Be<sub>2</sub>Zn<sub>3</sub>S<sub>4</sub>Te in R3m, #160 by r2SCAN (remark: doubtful) => c-axis lattice thermal conductivity at room temperature 12.88 W/m-K
BaZn<sub>3</sub>Al<sub>2</sub> in Cmcm, #63 by r2SCAN => elastic shear modulus 27.6 GPa, Young's modulus 71.1 GPa, Poisson's ratio (μ) 0.29, ρ 5.23 g cm⁻³, bulk modulus of elasticity 56.1 GPa, A<sub>U</sub> 0.72